Calculated properties

LiIr2O6 in C2/c / r²SCAN / conventional cell volume (36 atoms) 466.9 Å³
Sc2TiN in Immm / HSE / conventional cell volume 134.7 Å³ / number of formula units Z 2